Computed values

Calculations on CrCsP₂Se₆S (space group C2) with r2SCAN+rVV10 shifted to the HSE06 gap yield a calculated E_onset − Eg of 0.07 eV, a direct-transition absorption onset at α = 10 × 10⁴ cm⁻¹ of 2.74 eV, an α at 589 nm (direct transitions only) of 0.00 per μm and a η_max of an ideal 0.5 μm thick solar cell (direct transitions only) of 11.8 %. Calculations on Bi₃PbMg₅Li₃ (space group R3m) with r2SCAN+rVV10 shifted to the HSE06 gap yield an index of refraction at 589 nm for light polarized perpendicular to the c-axis of 4.43 and a refractive index n in the crystallographic c direction at λ = 589 nm of 4.40. Calculations on In₄KCl₅ (space group Immm) with HSE06 hybrid DFT yield a calculated smallest valence-to-conduction band separation at the same k-point of 2.55 eV, a calculated fundamental gap including spin–orbit effects of 2.53 eV, a calculated density of 3.36 g/cm³ and a formation energy ΔEcp relative to the most competing phases of 60 meV per atom. With r2SCAN meta-GGA, we obtain for ZnMg₂La (space group F4̄3m) an unscreened Drude plasma frequency ħω_p of 4.43 eV, a first (lowest) plasmon energy of 11.51 eV, a threshold photon energy ħω_ib for interband absorption of 0.56 eV, a solar absorptance of an opaque sample of 42 %, a daylight transmission at 10 nm thickness of 15 % and an average interband ε₂ between 800 and 2500 nm of 17. Calculations on a F-for-O substitution in ordered Hf₀.₈₇₅Zr₀.₁₂₅O₂ (space group P1) (Wyckoff position 1a (0.19, 0.55, 0.4)) with HSE06 hybrid DFT yield a (1+/0) donor level above the valence band of 5.30 eV, a (1+/0) donor level below the conduction band of 0.61 eV, a (0/1-) acceptor level above the valence band of 5.77 eV and a (0/1-) acceptor level below the conduction band of 0.13 eV. Calculations on an Al-for-Hf substitution in CdI2-type HfS₂ with r2SCAN+rVV10 with HSE06 band edges (remark: further charges may be stable) yield a number of unpaired electrons in the 0 charge state of 1 and a number of unpaired electrons in the -1 charge state of 0.00. With r2SCAN+U, we obtain for HfCr₂CaO₆ (space group R3) a magnetic moment per atom of 0.00 μ_B/atom. With r2SCAN+rVV10, we obtain for NpMnCsS₃ (space group P2₁/m) an average electron effective mass of 1.80 m₀. With r2SCAN meta-GGA, we obtain for SnAl₃IrY₃Si (space group P6̄) a Vzz at the Sn nucleus of -14.8 ×10²¹ V/m², a Sn-site field-gradient asymmetry parameter of 0.00, a Vzz at the Si nucleus of -3.48 ×10²¹ V/m² and a Si-site field-gradient asymmetry parameter of 0.00. Calculations on HgCu₂Ba₄Tl₂O₁₀ (space group I4/mmm) with r2SCAN meta-GGA yield a compression modulus of 76 GPa. In the lab, CaRbF3 (Pm-3m) shows a band gap of 10.8 eV (perovskite, impurity luminescence excitation spectrum). With revTPSS, we obtain for cubic perovskite CaRbF₃ a calculated energy band gap of 6.87 eV. With rVV10, we obtain for MoZr₂S₆ (space group C2/m) an enthalpy of formation of -1.30 eV atom⁻¹. Calculations on La3Zn4Sn4 (space group Immm) with r2SCAN meta-GGA yield a CIE L* of 76, a color coordinate a* of -1, a b* coordinate in CIELAB colour space of -2 and a chroma C* of 2. Calculations on GaHg₂CuTe₄ (space group I4̄) with DFT (PBEsol) yield a lattice parameter along the a axis of 6.273 angstrom, a lattice parameter c of 12.36 angstrom, a calculated density of 7.132 g/cm³ and an average distance from each atom to its closest neighbor of 2.625 angstrom. As measured, GaN (P63mc) has a thermal conductivity of 2 W/(cm K) (single crystal, 1e+18 carriers per cm³, in the basal plane, 298 K, n-type, laser flash) and a thermal conductivity of 2 W/(cm K) (single crystal, 1e+18 carriers per cm³, along c, 298 K, n-type, laser flash). As measured, unstrained GaN (P63mc) has an electronic permittivity of 5.5 and a thermal conductivity of 200 W/(m K) (300 K). Calculations on hexagonal GaN (under biaxial strain of +1% in the (112̄0) plane) with DFT (PBEsol) yield a lowest optical-branch frequency at the BZ center (negative for an imaginary mode) of 136.0 cm-1, a direction-averaged optical dielectric constant of 5.997, a directionally averaged lattice thermal conductivity κL at 300 K of 198.9 W m-1 K-1, a κL perpendicular to c at 300 K of 200.7 W m-1 K-1, a lattice thermal conductivity κL along c at 300 K of 195.4 W m-1 K-1 and a Tr(κL)/3 at 300 K with zero isotopic mass variance of 270.4 W m-1 K-1. With r2SCAN meta-GGA, we obtain for RhCuS₂ (space group P2₁/m) a C11 of 151 GPa, a C12 of 60.0 GPa, a C13 of 78.5 GPa, a C22 of 146 GPa, a C23 of 75.9 GPa and a C33 of 264 GPa. With r2SCAN+rVV10, we obtain for an Ir(111)/In₂O₃(110) (bixbyite structure) stack (remark: this method failed a lab check: a work of adhesion's change between two substrates) an interface separation energy of 1.75 J/m^2, a work of adhesion (limited to the metal's work of cohesion) of 1.75 J/m^2 and a Young's contact angle of 113 degrees. With r2SCAN meta-GGA, we obtain for UNTe (space group P4/nmm) an imaginary part of the interband dielectric function at 0.5 eV of 15, an imaginary part of the interband dielectric function at 0.75 eV of 12, an imaginary part of the interband dielectric function at 1 eV of 13, an imaginary part of the interband dielectric function at 1.25 eV of 13, an imaginary part of the interband dielectric function at 1.5 eV of 12 and an imaginary part of the interband dielectric function at 2 eV of 16. Calculations on YAg2Zn4 (space group I4/mmm) with r2SCAN meta-GGA yield a 4d-projected local density of states at the Fermi level per eV per yttrium atom of 0.71, a 4d-projected local density of states at the Fermi level per eV per silver atom of 0.045 and a 3d-projected local density of states at the Fermi level per eV per zinc atom of 0.006. Calculations on Mg₉Y₂Ca (space group R3̄m) with r2SCAN meta-GGA yield a bulk resistivity times mean free path along the axis where the product is largest of 18.7 ×10⁻¹⁶ Ω m² and a transport spin polarization of -16 %. Calculations on electron transport in C₈H₁₀K₂N₂Zn (space group C2/c) with r2SCAN+SOC yield a thermoelectric power at 300 K and a carrier density of 1e+18 cm⁻³ of -695 uV/K, a thermoelectric power at 300 K and a carrier density of 1e+19 cm⁻³ of -496 uV/K, a thermoelectric power at 300 K and a carrier density of 1e+20 cm⁻³ of -298 uV/K and a thermoelectric power at 300 K and a carrier density of 1e+21 cm⁻³ of -96 uV/K. Calculations on the InAlAs (In content 62.5%)/Al₀.₂₅Ga₀.₇₅As₀.₉₃₇₅Sb₀.₀₆₂₅ heterojunction grown on InP(001) with HSE06+SOC yield an electron barrier from In₀.₆₂₅Al₀.₃₇₅As into Al₀.₂₅Ga₀.₇₅As₀.₉₃₇₅Sb₀.₀₆₂₅ of 0.0623 eV, a hole barrier from In₀.₆₂₅Al₀.₃₇₅As into Al₀.₂₅Ga₀.₇₅As₀.₉₃₇₅Sb₀.₀₆₂₅ of -0.252 eV, a calculated band gap Eg of In₀.₆₂₅Al₀.₃₇₅As of 1.15 eV and a calculated band gap Eg of Al₀.₂₅Ga₀.₇₅As₀.₉₃₇₅Sb₀.₀₆₂₅ of 0.959 eV. Calculations on HfNi₂Na₃O₆ (space group C2/m) with r2SCAN+U yield a calculated fundamental gap including spin–orbit effects of 0.00 eV. With a learned potential, we obtain for a-S₀.₇₇Ga₀.₁₅Ge₀.₀₈ a mass density (ρ) of 2.485 g/cm³, a number density n of 36.541 atoms/nm³ and a mean coordination number of 2.523. With r2SCAN meta-GGA, we obtain for ZnAu₈Ge₂ (space group C2/m) an unscreened Drude plasma frequency ħω_p of 5.36 eV, a lowest bare plasma energy over all polarisations of 5.25 eV, a negative of the ratio of the real to the imaginary part of the permittivity at 633 nm of 1.0, a solar absorptance of an opaque sample of 25 %, a daylight transmission at 10 nm thickness of 24 % and a width of the photon-energy range with hyperbolic dispersion of 0.00 eV. Calculations on Tb2SnS5 (space group Pbam) with r2SCAN+SOC (remark: The undoped crystal's own electrons and holes change the coefficient by 10 μV/K or more up to 10¹⁹ per cm³ at 600 K and up to 10²⁰ at 900 K, and the second set's often at heavier doping and lower temperature too. Those values, of which some even have their sign reversed, hang on the gap, and on giving electrons and holes the same relaxation time. r2SCAN usually makes a gap too narrow. In the DFT code and without spin-orbit coupling, HSE06 gives these bands a gap of 0.93 eV) yield an intrinsic σ/τ at 300 K of 0.00026 ×10¹⁸ per Ω m s, an intrinsic σ/τ at 600 K of 0.067 ×10¹⁸ per Ω m s and an intrinsic σ/τ at 900 K of 0.56 ×10¹⁸ per Ω m s. Calculations on amorphous silicon aluminum oxynitride (Al/(Si+Al) = 0.12, N/(N+O) = 0.11) with r2SCAN meta-GGA (remark: a learned potential made the glass) yield a low-frequency dielectric constant of 4.672. With r2SCAN+rVV10, we obtain for ReCs₂I₅Br (space group I4mm) an energy above hull (E_hull) of 6 meV per atom, a cohesive energy of 2.99 eV atom⁻¹, a calculated density of 5.37 g/cm³ and a formation energy with SOC of -0.936 eV atom⁻¹. With r2SCAN+rVV10, we obtain for SrBi2Se4 (space group Cmcm) an enthalpy of formation of -0.97 eV atom⁻¹. Calculations on CsRbIrCl4Br2 (space group I-4m2) (+3.6% biaxial strain in the (001) plane, other dimensions held) with GAM yield a spin polarization near the Fermi level of -93.18 %, a largest single-site spin moment (m_max) of 0.610 Bohr magnetons, an E(ε) − E(0) of 4.764 meV per atom and an average of the two in-plane principal stresses (tension taken as positive) of 0.860 GPa. With r2SCAN meta-GGA, we obtain for FeCoGe4 (space group I4/mcm) a largest sphere-integrated spin magnetic moment of 2.42 Bohr magnetons, an average spin splitting in the highest 1 eV of occupied states of 0.057 eV, an avg. spin splitting (CBM to CBM + 1 eV) of 0.050 eV, a maximum current spin polarization of 0.0 % and a relative energy of the lowest-lying non-altermagnetic spin structure (lowest altermagnet taken as zero) of 32 meV per magnetic atom. Calculations on GaBaGeSi₄ (space group Pnma) with r2SCAN meta-GGA yield a magnetic moment per atom of 0.00 μ_B/atom.